Calculated properties

calcium mercury bromide (Ca2HgBr6) (space group C2/m, monoclinic) | r2SCAN+rVV10 | electron mass parallel to the b-axis: 0.40 m_e | effective mass of electrons at an angle of 16° to the crystallographic a axis: 0.47 m_e | electron effective mass at 16° from c*: 0.56 m_e
Ag3TcI2Cl6 (space group C2/m) | r2SCAN+rVV10 | average Bader charge of Ag: 0.56 e | average Bader charge of Tc: 1.69 e | average Bader charge of I: -0.18 e | average Bader charge of Cl: -0.50 e
Pb2TeO5 (space group C2/c, monoclinic) | r²SCAN | lattice vibrational free energy at 50 K: 55 meV/atom | lattice vibrational free energy at 100 K: 51 meV/atom | lattice vibrational free energy at 200 K: 36 meV/atom | lattice vibrational free energy at 298 K: 13 meV/atom | lattice vibrational free energy at 600 K: -97 meV/atom | lattice vibrational free energy at 1000 K: -298 meV/atom
Zr2FeNiSb2 (space group R3m) | HSE06 | calculated smallest direct band-gap energy Eg,dir: 1.58 eV | calculated Eg^SOC: 1.35 eV | calculated minimum vertical band gap in the presence of SOC: 1.58 eV